Computed values

Within r2SCAN+rVV10, an excess electron self-trapped as a small polaron in alpha-SnSe (Pnma) (remark: no self-trapped carrier was found) is found to have an E_trap of 0.00 eV. A self-trapped hole (STH) in SbO2F (Cc) was studied in r2SCAN, where its E_trap equals 0.87 eV, its level position above the VBM equals 2.10 eV, its structural distortion energy ΔE_dist equals 1.23 eV and its activation energy for hopping equals 0.30 eV. An excess electron self-trapped as a small polaron in Pb4ZrTi3O12 (I4mm) was studied in r2SCAN, where its E_trap equals 0.26 eV, its level depth from the CBM (E_CBM − E) equals 0.86 eV and its structural distortion energy ΔE_dist equals 0.60 eV. An excess electron self-trapped as a small polaron in Li8Ta2O9 (P-1) was studied in r2SCAN, where its E_trap equals 0.37 eV, its level depth from the CBM (E_CBM − E) equals 1.33 eV and its structural distortion energy ΔE_dist equals 0.96 eV. Within r2SCAN+rVV10, an excess electron self-trapped as a small polaron in Zn4(P2S6)3 (C2/m) is found to have an E_trap of 0.34 eV, a level depth from the CBM (E_CBM − E) of 1.35 eV and a structural distortion energy ΔE_dist of 1.01 eV. Within r2SCAN, an excess electron self-trapped as a small polaron in HfAs2O7 (P2_1/c) is found to have an E_trap of 1.25 eV, a level depth from the CBM (E_CBM − E) of 3.56 eV, a structural distortion energy ΔE_dist of 2.31 eV and an activation energy for hopping of 0.96 eV. Within r2SCAN, an excess electron self-trapped as a small polaron in SnNb2O6 (C2/c) is found to have an E_trap of 0.18 eV, a level depth from the CBM (E_CBM − E) of 0.91 eV and a structural distortion energy ΔE_dist of 0.73 eV. A self-trapped hole in As2SeS2 (P21/c) was studied in r2SCAN+rVV10 (remark: no self-trapped carrier was found), where its E_trap equals 0.00 eV. Within r2SCAN+rVV10, an excess electron self-trapped as a small polaron in AgZn2InTe4 (I-42m) (remark: no self-trapped carrier was found) is found to have an E_trap of 0.00 eV. An excess electron self-trapped as a small polaron in InSiO3 (P-31m) was studied in r2SCAN (remark: no self-trapped carrier was found), where its E_trap equals 0.00 eV. Within r2SCAN+rVV10, a self-trapped hole in C19H13BrO3S (P-1) is found to have an E_trap of 0.11 eV, a level position above the VBM of 0.23 eV and a structural distortion energy ΔE_dist of 0.12 eV. Within r2SCAN, a self-trapped hole in CuAu-ordered CuInS2 (P-4m2) (remark: no self-trapped carrier was found) is found to have an E_trap of 0.00 eV. Within r2SCAN+rVV10, a self-trapped hole (STH) in Bi2O2(TeO3) (Aem2) is found to have an E_trap of 0.29 eV, a level position above the VBM of 0.93 eV, a structural distortion energy ΔE_dist of 0.64 eV and an activation energy for hopping of 0.10 eV. Within r2SCAN, an excess electron self-trapped as a small polaron in Fe3Al2Si3 (P-1) (remark: no self-trapped carrier was found) is found to have an E_trap of 0.00 eV. An excess electron self-trapped as a small polaron in RbMgAsI6 (P312) was studied in r2SCAN+rVV10, where its E_trap equals 0.84 eV, its level depth from the CBM (E_CBM − E) equals 1.87 eV and its structural distortion energy ΔE_dist equals 1.03 eV. An excess electron self-trapped as a small polaron in Na2Ge3P3 (C2/m) was studied in r2SCAN (remark: no self-trapped carrier was found), where its E_trap equals 0.00 eV. A self-trapped electron in TiGeO4 (Cmmm) was studied in r2SCAN, where its E_trap equals 0.02 eV, its level depth from the CBM (E_CBM − E) equals 0.61 eV and its structural distortion energy ΔE_dist equals 0.59 eV. A self-trapped hole (STH) in CaMg2As2 (P-3m1) was studied in r2SCAN (remark: no self-trapped carrier was found), where its E_trap equals 0.00 eV. Within r2SCAN, a self-trapped hole (STH) in ordered AgTe0.5S1.5 (Cc) (remark: no self-trapped carrier was found) is found to have an E_trap of 0.00 eV. An excess electron self-trapped as a small polaron in RhSbP (P2_1/c) was studied in r2SCAN (remark: no self-trapped carrier was found), where its E_trap equals 0.00 eV. Within r2SCAN, a self-trapped hole in zinc-blende ZnSe (F-43m) (remark: no self-trapped carrier was found) is found to have an E_trap of 0.00 eV. A self-trapped hole in C7H7NO6Sr (P-1) was studied in r2SCAN+rVV10, where its E_trap equals 0.77 eV, its level position above the VBM equals 2.52 eV and its structural distortion energy ΔE_dist equals 1.75 eV. Within r2SCAN, a self-trapped hole (STH) in rutile GeO2 (P4_2/mnm) is found to have an E_trap of 0.02 eV, a level position above the VBM of 0.82 eV and a structural distortion energy ΔE_dist of 0.80 eV.